Task: estimate the r²SCAN+rVV10 result for WTe2 (P-6m2).
Answer: monolayer electron affinity 3.69 eV, layer height h from lowest to highest nucleus 3.60 Å, monolayer strain on release from the crystal 0.0 %, stacking period per layer in the parent crystal 7.84 Å and closest interlayer contact distance 4.24 Å